Computed values

| Compound | Symmetry | Theory | Result |
|---|---|---|---|
| cubic tin(IV) pyrophosphate | Pa-3, No. 205 | r²SCAN | mean Bader basin volume V<sub>Bader</sub> of Sn 9.1 Å^3; mean Bader basin volume V<sub>Bader</sub> of P 2.7 Å^3; mean Bader basin volume V<sub>Bader</sub> of O 17.3 Å^3 |
| monoclinic potassium erbium double sulfate (KEr(SO<sub>4</sub>)<sub>2</sub>) | P2<sub>1</sub>/c, No. 14 | r²SCAN | mean Bader basin volume V<sub>Bader</sub> of K 19.7 Å^3; mean Bader basin volume V<sub>Bader</sub> of Er 12.3 Å^3; mean Bader basin volume V<sub>Bader</sub> of S 3.3 Å^3; mean Bader basin volume V<sub>Bader</sub> of O 14.8 Å^3 |
| tetragonal SrY<sub>2</sub>Ag | P4mm, No. 99 | r²SCAN | mean Bader basin volume V<sub>Bader</sub> of Sr 24.9 Å^3; mean Bader basin volume V<sub>Bader</sub> of Y 33.2 Å^3; mean Bader basin volume V<sub>Bader</sub> of Ag 36.7 Å^3 |
| hexagonal Mg<sub>3</sub>Ga | P6<sub>3</sub>/mmc, No. 194 | r²SCAN | mean Bader basin volume V<sub>Bader</sub> of Mg 9.5 Å^3; mean Bader basin volume V<sub>Bader</sub> of Ga 51.5 Å^3 |